First-principles data

Migration of the carbon interstitial in anatase titanium dioxide (q = +4) was studied in DFT-r2SCAN (remark: this method missed its lab check), where its three-dimensional diffusion barrier equals 1.41 eV.
Within DFT-HSE06, migration of the zirconium interstitial in hexagonal lanthanum oxide (q = +2, unpaired electrons: 2) is found to have a 2D migration barrier in the (0 0 1) plane of 1.88 eV.
Ti migration by the interstitial mechanism in Si3N4 (space group P63/m) (β-phase, charge +2, unpaired electrons: 2) was studied in DFT-r2SCAN, where its migration energy (Em) parallel to [0 0 1] equals 0.67 eV.
Within DFT-HSE06, migration of the copper interstitial in tetragonal tin monoxide (q = +1) is found to have a 2D migration barrier in the (0 0 1) plane of 0.60 eV.
Within DFT-HSE06, migration of the antimony interstitial in monoclinic zirconia (q = -1) is found to have a 2D migration barrier in the (1 0 0) plane of 1.71 eV.